Formula	Symmetry	System	Theory	Remark	Result
rhombohedral BaSr$_3$Si$_8$	R32, rhombohedral	-	PBEsol	-	directionally averaged linear coefficient of thermal expansion (CTE) at room temperature 11.00 ppm/°C; mean Gruneisen parameter ⟨γ⟩ (300 K) 1.266; molar heat capacity at constant pressure and 300 K 275.4 J/(mol K); third-law entropy at 298.15 K 378.4 J/(mol K)
rhombohedral Mn$_3$WO$_6$	R$\bar{3}$, rhombohedral	-	r2SCAN+U	-	vibrational entropy at 50 K 15 J/(mol K); vibrational entropy at 100 K 57 J/(mol K); vibrational entropy at 200 K 146 J/(mol K); vibrational entropy at 298 K 219 J/(mol K); vibrational entropy at 600 K 373 J/(mol K); vibrational entropy at 1000 K 495 J/(mol K)
hexagonal Mn$_4$CuZnC$_2$	P$\bar{6}$m2, hexagonal	-	r²SCAN	-	distance to the convex hull 75 meV per atom; cohesive energy 4.21 eV/atom; electronic density of states at the Fermi level N(E$_F$) 0.34 per eV per atom; γ$_{band}$ 6.48 mJ/(mol K²); crystal density 6.96 g/cc
rhombohedral ScMg$_3$Pd$_3$	R3m, rhombohedral	-	r²SCAN	-	distance to the convex hull 81 meV per atom; cohesive energy 3.69 eV/atom; electronic density of states at the Fermi level N(E$_F$) 0.33 per eV per atom; γ$_{band}$ 5.46 mJ/(mol K²); crystal density 5.73 g/cc
SrLa2O4	Pnma	-	r²SCAN	-	vibrational entropy at 50 K 18.2 J/(mol K); vibrational entropy at 100 K 60.2 J/(mol K); vibrational entropy at 200 K 137.9 J/(mol K); vibrational entropy at 298 K 196.0 J/(mol K); vibrational entropy at 600 K 310.1 J/(mol K); vibrational entropy at 1000 K 396.9 J/(mol K)
Ti5B2P	I4/mcm	-	r²SCAN	-	distance to the convex hull 54 meV per atom; cohesive energy 5.75 eV/atom; electronic density of states at the Fermi level N(E$_F$) 0.67 per eV per atom; γ$_{band}$ 12.64 mJ/(mol K²); crystal density 4.68 g/cc
Bi-doped Cu$_9$In$_4$ (Bi on 8/16 In sites)	-	-	r²SCAN	it fails the test of stability	volume change on formation from the elements -7.76 %; heat of formation (ΔH$_{form}$) 0.104 eV/atom; energy relative to competing phases 0.12 eV/atom
non-crystalline In$_2$O$_3$-Al$_2$O$_3$ (molar ratio 95:5)	-	-	r2SCAN+rVV10	a learned potential made the glass	vibrational entropy at 300 K 2.68 k_B per atom; zero-point energy (ZPE) 61.1 meV per atom
hexagonal ZrRuSi	P$\bar{6}$2m, hexagonal	under uniaxial strain of +1.5% in the [11$\bar{2}$0] direction	PBEsol+DMFT	-	Sommerfeld constant 3.636 mJ/(mol K²)
CrCo$_5$	-	thin (100)-oriented layer, thickness ≈ 7 Å, indexed as {110} in the underlying cubic cell, Fe substituted for the outermost Co	PBEsol+DMFT	-	Sommerfeld constant 90.30 mJ/(mol K²)
non-crystalline W$_{56}$Si$_5$N$_{39}$ (at.%)	-	-	r²SCAN	a learned potential made the glass	density of states N(E$_F$) 0.37 per eV per atom; unrenormalised electronic heat capacity coefficient 1.05 ×10⁻⁴ k_B/K per atom
cubic zirconium oxide sulfide (ZrOS)	P2$_1$3, cubic	-	r²SCAN	-	constant-volume heat capacity at 50 K 7.5 J/(mol K); constant-volume heat capacity at 100 K 26.4 J/(mol K); constant-volume heat capacity at 200 K 51.0 J/(mol K); constant-volume heat capacity at 298 K 61.5 J/(mol K); constant-volume heat capacity at 600 K 71.1 J/(mol K); constant-volume heat capacity at 1000 K 73.5 J/(mol K)
tetragonal CrPt$_8$	I4/mmm, tetragonal	-	r²SCAN	-	distance to the convex hull 0.0 meV per atom; cohesive energy 5.61 eV/atom; electronic density of states at the Fermi level N(E$_F$) 1.48 per eV per atom; γ$_{band}$ 31.41 mJ/(mol K²); crystal density 19.77 g/cc; DFT+SOC formation energy -0.162 eV/atom
monoclinic Ba$_2$Pd$_6$CuSi	C2/m, monoclinic	-	r²SCAN	-	distance to the convex hull 55 meV per atom; cohesive energy 4.27 eV/atom; electronic density of states at the Fermi level N(E$_F$) 0.33 per eV per atom; γ$_{band}$ 7.7 mJ/(mol K²); crystal density 7.96 g/cc
monoclinic SrFeF$_5$	C2/c, monoclinic	-	r2SCAN+U	-	constant-volume heat capacity at 50 K 37.8 J/(mol K); constant-volume heat capacity at 100 K 82.6 J/(mol K); constant-volume heat capacity at 200 K 130.9 J/(mol K); constant-volume heat capacity at 298 K 150.5 J/(mol K); constant-volume heat capacity at 600 K 168.0 J/(mol K); constant-volume heat capacity at 1000 K 172.2 J/(mol K)
tetragonal HfCoGe$_2$	P4/nmm, tetragonal	-	PBEsol+DMFT	-	Sommerfeld constant 6.144 mJ/(mol K²)
monoclinic Cu$_2$FeF$_6$	P2$_1$/c, monoclinic	-	r2SCAN+U	-	constant-volume heat capacity at 50 K 37.8 J/(mol K); constant-volume heat capacity at 100 K 97.2 J/(mol K); constant-volume heat capacity at 200 K 167.4 J/(mol K); constant-volume heat capacity at 298 K 194.4 J/(mol K); constant-volume heat capacity at 600 K 216.0 J/(mol K); constant-volume heat capacity at 1000 K 221.4 J/(mol K)
TaWO$_4$	-	thin (100)-oriented layer, film thickness ca. 8 Å, Miller indices {001} in the underlying tetragonal lattice, Nb substitution at the outermost Ta positions	PBEsol+DMFT	-	Sommerfeld constant 5.304 mJ/(mol K²)
rhombohedral LaY$_2$Ni$_9$	R$\bar{3}$m, rhombohedral	-	r²SCAN	-	distance to the convex hull 5 meV per atom; cohesive energy 4.82 eV/atom; electronic density of states at the Fermi level N(E$_F$) 0.81 per eV per atom; γ$_{band}$ 22.9 mJ/(mol K²); crystal density 8.09 g/cc
rhombohedral Ca$_4$Co$_3$Ir$_3$Pb$_2$	R$\bar{3}$m, rhombohedral	periodic 2/2 multilayer	PBEsol+DMFT	doubtful: the cells may differ in a second way, such as a distortion that only some of them made, so their differences needn't come from the stated change	Sommerfeld constant 63.64 mJ/(mol K²)
Y6As2P3S	C2/m	-	r²SCAN	-	distance to the convex hull 5 meV per atom; cohesive energy 5.59 eV/atom; electronic density of states at the Fermi level N(E$_F$) 0.16 per eV per atom; γ$_{band}$ 4.4 mJ/(mol K²); crystal density 4.82 g/cc
orthorhombic Pd$_{14}$CuTe	Amm2, orthorhombic	-	r²SCAN	-	distance to the convex hull 35 meV per atom; cohesive energy 4.03 eV/atom; electronic density of states at the Fermi level N(E$_F$) 1.15 per eV per atom; γ$_{band}$ 43.5 mJ/(mol K²); crystal density 11.52 g/cc; DFT+SOC formation energy -0.056 eV/atom
orthorhombic Ag$_2$CuInS$_4$	Ama2, orthorhombic	-	PBEsol+DMFT	-	Sommerfeld constant 14.208 mJ/(mol K²)
Lu2CoGa3	P-3m1	-	r²SCAN	-	distance to the convex hull 15 meV per atom; cohesive energy 4.23 eV/atom; electronic density of states at the Fermi level N(E$_F$) 0.28 per eV per atom; γ$_{band}$ 3.96 mJ/(mol K²); crystal density 9.51 g/cc
CdGeBi2	I-42d	-	r2SCAN+rVV10	-	distance to the convex hull 167 meV per atom; cohesive energy 2.45 eV/atom; electronic density of states at the Fermi level N(E$_F$) 0.07 per eV per atom; γ$_{band}$ 0.60 mJ/(mol K²); crystal density 7.32 g/cc; DFT+SOC formation energy 0.173 eV/atom
tetragonal Pd$_4$Au$_3$In	I4/mmm, tetragonal	-	r²SCAN	-	distance to the convex hull 0.0 meV per atom; cohesive energy 3.95 eV/atom; electronic density of states at the Fermi level N(E$_F$) 0.17 per eV per atom; γ$_{band}$ 3.28 mJ/(mol K²); crystal density 14.31 g/cc; DFT+SOC formation energy -0.316 eV/atom
La6BiO12	R-3	-	r²SCAN	-	vibrational entropy at 50 K 42 J/(mol K); vibrational entropy at 100 K 142 J/(mol K); vibrational entropy at 200 K 340 J/(mol K); vibrational entropy at 298 K 494 J/(mol K); vibrational entropy at 600 K 800 J/(mol K); vibrational entropy at 1000 K 1037 J/(mol K)
Co7Cu	Fm-3m	-	PBEsol+DMFT	-	Sommerfeld constant 160.32 mJ/(mol K²)
Ba2Ag6InAl	C2/m	-	r²SCAN	-	distance to the convex hull 71 meV per atom; cohesive energy 2.94 eV/atom; electronic density of states at the Fermi level N(E$_F$) 0.37 per eV per atom; γ$_{band}$ 8.8 mJ/(mol K²); crystal density 6.70 g/cc
tetragonal MgCdZn$_2$S$_4$	I$\bar{4}$2m, tetragonal	-	r²SCAN	-	vibrational entropy at 50 K 28.0 J/(mol K); vibrational entropy at 100 K 79.2 J/(mol K); vibrational entropy at 200 K 172.0 J/(mol K); vibrational entropy at 298 K 240.0 J/(mol K); vibrational entropy at 600 K 372.0 J/(mol K); vibrational entropy at 1000 K 472.0 J/(mol K)
trigonal Sc$_3$ZrCu$_8$	P3m1, trigonal	-	r²SCAN	-	distance to the convex hull 30 meV per atom; cohesive energy 4.28 eV/atom; electronic density of states at the Fermi level N(E$_F$) 0.73 per eV per atom; γ$_{band}$ 20.5 mJ/(mol K²); crystal density 6.89 g/cc
trigonal Hf$_3$SnCN	P$\bar{3}$m1, trigonal	-	r²SCAN	-	distance to the convex hull 54 meV per atom; cohesive energy 6.93 eV/atom; electronic density of states at the Fermi level N(E$_F$) 0.19 per eV per atom; γ$_{band}$ 2.70 mJ/(mol K²); crystal density 12.34 g/cc; DFT+SOC formation energy -1.139 eV/atom